Simulation summary

* Ag$_2$Cl$_6$CuPd in P1: r2SCAN+U+rVV10 n(Ag 4d) per atom summed over filled states 9.9, Ag 4d-band center vs. VBM (occupied states) -2.05 eV, n(Cu 3d) per atom summed over filled states 9.4, Cu 3d-band center vs. VBM (occupied states) -3.95 eV, n(Pd 4d) per atom summed over filled states 8.8, Pd 4d-band center vs. VBM (occupied states) -2.15 eV